DFT results

TlRa2SbO6 (No. 225) by r2SCAN => Tl 6s partial density of states at the Fermi level per eV per Tl atom 0.00, Tl 6p partial density of states at the Fermi level per eV per Tl atom 0.00, Ra 6d partial density of states at the Fermi level per eV per Ra atom 0.001, Sb 5s partial density of states at the Fermi level per eV per Sb atom 0.00, Sb 5p partial density of states at the Fermi level per eV per Sb atom 0.00, O 2p partial density of states at the Fermi level per eV per O atom 0.027
La4RuPd3 (Pmm2) by r2SCAN => La 5d partial density of states at the Fermi level per eV per La atom 0.75, La 4f partial density of states at the Fermi level per eV per La atom 0.066, Ru 4d partial density of states at the Fermi level per eV per Ru atom 0.38, Pd 4d partial density of states at the Fermi level per eV per Pd atom 0.088